[r2SCAN] crystalline W₃ZrN₄–Al₂O₃ interface, with 2 interfacial O atoms per nm² (remark: a learned potential made the glass; this method failed its lab check): metal gate effective work function = 5.356 eV
[r2SCAN] B2 Mg1 O5 Sr1 [P2₁/c]: E_form = -2.95 eV per atom
[r²SCAN+U] Ac1 Cr1 O4 [I4₁/amd]: Cr 3d orbital occupancy per atom = 3.9, barycentre of the filled part of the Cr 3d band referenced to the valence band edge Ev = -4.91 eV, Ac 6d orbital occupancy per atom = 1.0, barycentre of the filled part of the Ac 6d band referenced to the valence band edge Ev = -4.45 eV, Ac 5f orbital occupancy per atom = 0.4, barycentre of the filled part of the Ac 5f band referenced to the valence band edge Ev = -3.74 eV
[r²SCAN+U+rVV10] C₁₀H₂₈Co₂N₂O₁₈ [P-1]: E_form = -0.78 eV per atom
[B3LYP] C6H4BrNO [P21]: computed E_gap = 2.86 eV
[r²SCAN+SOC] As1 F3 O1 [P1], holes: peak τ-scaled power factor σS²/τ at 300 K = 10 ×10¹⁰ W/(m K² s), peak τ-scaled power factor σS²/τ at 600 K = 15 ×10¹⁰ W/(m K² s), peak τ-scaled power factor σS²/τ at 900 K = 15 ×10¹⁰ W/(m K² s)
[r2SCAN] B2 Ba1 O6 Sn1 [R-3]: vibrational Helmholtz free energy at 50 K = 94 meV/atom, vibrational Helmholtz free energy at 100 K = 92 meV/atom, vibrational Helmholtz free energy at 200 K = 83 meV/atom, vibrational Helmholtz free energy at 298 K = 67 meV/atom, vibrational Helmholtz free energy at 600 K = -11 meV/atom, vibrational Helmholtz free energy at 1000 K = -166 meV/atom
[r2SCAN] Hg₂Sb₂O₇ pyrochlore, for T = 600 K: ω at 50% κph accumulation = 46 cm-1, ω at 90% κph accumulation = 296 cm-1
[r2SCAN] Li2 Si1 Zn1 [P6₃/mmc]: resistivity × MFP, worst axis = 138 ×10⁻¹⁶ Ω m²
[r2SCAN] ScRuGe [P-62m]: plasma energy ħω_p = 2.9 eV, root mean square electron velocity on the Fermi surface = 0.41 ×10⁶ m/s, total density of states at EF (spin up + spin down) = 0.31 per eV per atom, electron-phonon coupling strength = 0.36, λtr = 0.59, energy below which phonons contribute 50% of the transport coupling constant λtr = 14 meV
[r²SCAN+rVV10] Ag1 Cl6 Rb1 Th1 [P-31c]: Bader volume averaged over Rb sites = 28.7 Å3, Bader volume averaged over Ag sites = 19.4 Å3, Bader volume averaged over Th sites = 20.1 Å3, Bader volume averaged over Cl sites = 34.6 Å3
[r2SCAN] Br2 O6 Sr1 [Cc] (remark: signs depend on the cell's orientation): second-order NLO tensor element d11 = -2.46 pm/V, second-order NLO tensor element d13 = -1.10 pm/V, second-order NLO tensor element d31 = 0.50 pm/V, second-order NLO tensor element d12 = -0.48 pm/V, second-order NLO tensor element d32 = 0.13 pm/V, second-order NLO tensor element d33 = 0.06 pm/V